{"formula": "BaMoSbO6", "sg": "P312", "xc": "r2SCAN+U", "E_hull [meV/atom]": 70, "crystal density [g/cm3]": 5.32, "formation energy E_f calculated with spin–orbit coupling (SOC) [eV per atom]": -2.243}
{"formula": "Tl2AgBiCl6", "sg": "P21/c", "xc": "r2SCAN+rVV10", "E_hull [meV/atom]": 16, "E_coh [eV per atom]": 2.97, "crystal density [g/cm3]": 5.54, "formation energy E_f calculated with spin–orbit coupling (SOC) [eV per atom]": -1.059}
{"formula": "Ba2ScGaSe5", "sg": "Cmc21", "xc": "r2SCAN+rVV10", "E_hull [meV/atom]": 4, "E_coh [eV per atom]": 4.66, "crystal density [g/cm3]": 5.18}
{"formula": "zinc-blende cadmium(II) selenide", "sg": "F-43m", "xc": "r2SCAN+rVV10", "E_hull [meV/atom]": 0.0, "E_coh [eV per atom]": 2.74, "crystal density [g/cm3]": 5.60, "expt.": "density = 5.66 g/cm³ (zinc blende); CdSe (P63mc): cohesive energy = 484 kJ/mol (heats of formation)"}
{"formula": "barium gadolinium platinum oxide BaGd2PtO5", "sg": "P4/mbm", "xc": "r²SCAN", "E_hull [meV/atom]": 0.0, "E_coh [eV per atom]": 6.23, "crystal density [g/cm3]": 9.31, "formation energy E_f calculated with spin–orbit coupling (SOC) [eV per atom]": -2.895}
{"formula": "CsPH2Cl8", "sg": "P-1", "xc": "r2SCAN+rVV10", "E_hull [meV/atom]": 24, "E_coh [eV per atom]": 2.64, "crystal density [g/cm3]": 2.59}
{"formula": "ordered Rb1.5K1.5Bi", "sg": "P3m1", "xc": "r2SCAN+rVV10", "E_hull [meV/atom]": 35, "E_coh [eV per atom]": 1.77, "crystal density [g/cm3]": 3.46, "formation energy E_f calculated with spin–orbit coupling (SOC) [eV per atom]": -0.471}
{"formula": "thallium actinium tantalum oxide TlAcTa2O7", "sg": "P4/mmm", "xc": "r²SCAN", "E_hull [meV/atom]": 41, "E_coh [eV per atom]": 6.78, "crystal density [g/cm3]": 8.80, "formation energy E_f calculated with spin–orbit coupling (SOC) [eV per atom]": -2.989}
{"formula": "BaSn2Te3", "sg": "P-3m1", "xc": "r2SCAN+rVV10", "E_hull [meV/atom]": 62, "E_coh [eV per atom]": 3.61, "crystal density [g/cm3]": 5.89, "formation energy E_f calculated with spin–orbit coupling (SOC) [eV per atom]": -0.820}
{"formula": "barium zirconium oxide Ba3Zr2O7", "sg": "I4/mmm", "xc": "r²SCAN", "E_hull [meV/atom]": 0.0, "E_coh [eV per atom]": 6.59, "crystal density [g/cm3]": 6.08}
{"formula": "Fr3Sb2Cl9", "sg": "P-3m1", "xc": "r2SCAN+rVV10", "E_hull [meV/atom]": 0.0, "crystal density [g/cm3]": 4.43, "formation energy E_f calculated with spin–orbit coupling (SOC) [eV per atom]": -1.689}
{"formula": "rubidium manganese neptunium sulfide Rb2MnNp3S8", "sg": "R3m", "xc": "r2SCAN+rVV10", "E_hull [meV/atom]": 78, "E_coh [eV per atom]": 4.81, "crystal density [g/cm3]": 4.52, "formation energy E_f calculated with spin–orbit coupling (SOC) [eV per atom]": -1.630}